Calculated properties

| Formula | Space group | System | experiment | Theory | Result |
|---|---|---|---|---|---|
| BCo | Pnma, no. 62 | T = 300 K | thermal conductivity = 17 W/(m K) | r2SCAN | κ_L,a 22 W m⁻¹ K⁻¹; LTC along the b-axis 40 W m⁻¹ K⁻¹; c-axis phonon thermal conductivity k_ph 48 W m⁻¹ K⁻¹ |
| ZnMnGa4Se8 | P-4 | at 600 K | - | r2SCAN+rVV10 | lattice component of thermal conductivity (κ_l) 3.1 W m⁻¹ K⁻¹; κ_lat without phonon-isotope scattering 3.2 W m⁻¹ K⁻¹; κ_lat (grain size 100 nm) 2.0 W m⁻¹ K⁻¹; lattice thermal diffusivity (D_lat) 1.8 mm²/s; volumetric heat capacity at constant volume 1.69 MJ/(m³ K); C_v-weighted anharmonic phonon linewidth as % of frequency 1.9 |
| CaCo2F8Zn | Cmmm, no. 65 | T = 300 K | - | r2SCAN+U | lattice component of thermal conductivity (κ_l) 4.0 W m⁻¹ K⁻¹; κ_lat without phonon-isotope scattering 4.0 W m⁻¹ K⁻¹; κ_lat (grain size 100 nm) 3.3 W m⁻¹ K⁻¹; lattice thermal diffusivity (D_lat) 1.4 mm²/s; volumetric heat capacity at constant volume 2.84 MJ/(m³ K); C_v-weighted anharmonic phonon linewidth as % of frequency 5.3 |
| 3C-SiC | F-43m | at 300 K | thermal conductivity = 490 W/(m K) (β) | r2SCAN | lattice component of thermal conductivity (κ_l) 490 W m⁻¹ K⁻¹; κ_lat without phonon-isotope scattering 570 W m⁻¹ K⁻¹; κ_lat (grain size 100 nm) 120 W m⁻¹ K⁻¹; lattice thermal diffusivity (D_lat) 230 mm²/s; volumetric heat capacity at constant volume 2.14 MJ/(m³ K); C_v-weighted anharmonic phonon linewidth as % of frequency 0.13 |
| PtSe2 | R-3m, no. 166 | T = 600 K | - | r2SCAN+rVV10 | lattice component of thermal conductivity (κ_l) 19 W m⁻¹ K⁻¹; κ_lat without phonon-isotope scattering 19 W m⁻¹ K⁻¹; κ_lat (grain size 100 nm) 12 W m⁻¹ K⁻¹; lattice thermal diffusivity (D_lat) 10 mm²/s; volumetric heat capacity at constant volume 1.86 MJ/(m³ K); C_v-weighted anharmonic phonon linewidth as % of frequency 0.74 |
| alpha-Co2O7P2 | P21/c, no. 14 | T = 300 K | - | r2SCAN+U | lattice component of thermal conductivity (κ_l) 3.5 W m⁻¹ K⁻¹; κ_lat without phonon-isotope scattering 3.5 W m⁻¹ K⁻¹; κ_lat (grain size 100 nm) 2.7 W m⁻¹ K⁻¹; lattice thermal diffusivity (D_lat) 1.4 mm²/s; volumetric heat capacity at constant volume 2.47 MJ/(m³ K); C_v-weighted anharmonic phonon linewidth as % of frequency 2.2 |
| CoInTiS3 | P21/m | at 300 K | - | r2SCAN+rVV10 | κ_L,a 0.60 W m⁻¹ K⁻¹; LTC along the b-axis 2.7 W m⁻¹ K⁻¹; c-axis phonon thermal conductivity k_ph 0.73 W m⁻¹ K⁻¹ |
| Ca4O9Ta2 | P-3c1, no. 165 | T = 300 K | - | r2SCAN | κ_L,a 4.8 W m⁻¹ K⁻¹; LTC along the b-axis 4.8 W m⁻¹ K⁻¹; c-axis phonon thermal conductivity k_ph 5.1 W m⁻¹ K⁻¹ |
| Ga2O4Sr | P21/c, no. 14 | T = 600 K | - | r2SCAN | κ_L,a 1.1 W m⁻¹ K⁻¹; LTC along the b-axis 1.1 W m⁻¹ K⁻¹; c-axis phonon thermal conductivity k_ph 1.1 W m⁻¹ K⁻¹ |
| Hf3N2O3 | Cm, no. 8 | T = 300 K | - | r2SCAN | lattice component of thermal conductivity (κ_l) 15 W m⁻¹ K⁻¹; κ_lat without phonon-isotope scattering 15 W m⁻¹ K⁻¹; κ_lat (grain size 100 nm) 7.0 W m⁻¹ K⁻¹; lattice thermal diffusivity (D_lat) 6.5 mm²/s; volumetric heat capacity at constant volume 2.25 MJ/(m³ K); C_v-weighted anharmonic phonon linewidth as % of frequency 1.4 |
| OV | Pmmn, no. 59 | T = 300 K | - | r2SCAN+U | lattice component of thermal conductivity (κ_l) 63 W m⁻¹ K⁻¹; κ_lat without phonon-isotope scattering 63 W m⁻¹ K⁻¹; κ_lat (grain size 100 nm) 32 W m⁻¹ K⁻¹; lattice thermal diffusivity (D_lat) 19 mm²/s; volumetric heat capacity at constant volume 3.26 MJ/(m³ K); C_v-weighted anharmonic phonon linewidth as % of frequency 0.54 |
| P2S6Th | P42/m, no. 84 | T = 600 K | - | r2SCAN+rVV10 | lattice component of thermal conductivity (κ_l) 0.97 W m⁻¹ K⁻¹; κ_lat without phonon-isotope scattering 0.97 W m⁻¹ K⁻¹; κ_lat (grain size 100 nm) 0.75 W m⁻¹ K⁻¹; lattice thermal diffusivity (D_lat) 0.64 mm²/s; volumetric heat capacity at constant volume 1.51 MJ/(m³ K); C_v-weighted anharmonic phonon linewidth as % of frequency 4.6 |